Calculated properties

Pd1 Rh2 (space group P-3m1, trigonal) by vdW-DF2 → computed band gap 0.00 eV
F6 In1 K1 Na1 Rb1 (space group F-43m, cubic) by TM → volume 15.8 Å³ per atom